GdK3F6 (P2_1/c, #14) by r2SCAN+rVV10 (remark: with HSE06's ε∞) → frequency of the highest optical mode at Γ with LO–TO splitting 465 cm⁻¹